First-principles data

1. GdPdBi in F-43m: r2SCANh (remark: in its own antiferromagnetic order) total spin moment 0.00 μB per formula unit
2. G-type lanthanum disilicate: DFT (r2SCAN) total magnetization 0.00 μB per formula unit
3. WCoIr in Imm2: HISS (remark: doubtful: it relaxed to a cell whose proportions differ from the given one's by over 8%; another spin order may be lower) total magnetic moment 1.89 μB per formula unit
4. monoclinic rhodium ruthenium telluride Rh2RuTe6 in C2/m: r2SCAN+rVV10 total spin moment 0.00 μB per formula unit
5. tetragonal SnMn4Se2Te3 in I-4m2: WC (remark: another spin order may be lower) net moment 19.86 μB/formula unit
6. tetragonal zirconium cobalt antimonide Zr5CoSb9 in P4/n: DFT (PBE) total magnetization 0.00 μB per formula unit
7. hexagonal yttrium manganese aluminum silicide Y3MnAl3Si2 in P-62m: hybrid DFT (HSE06) (remark: not the ground state) total magnetic moment per formula unit 3.14 μB
8. tetragonal sodium cerium oxide Na6CeO5 in I4mm: r2SCAN+rVV10 net moment 0.00 μB/formula unit